Simulation summary

formula, symmetry, functional, bulk modulus B0 [GPa]
tetragonal CuAg2SiS4, "I-4, tetragonal", r²SCAN, 71
monoclinic RhCuSe2S2, "P21/c, monoclinic", r²SCAN, 96
hexagonal GaNiDy3S7, "P63, hexagonal", r²SCAN, 69
tetragonal RhCoFeV, "I-4m2, tetragonal", r²SCAN, 184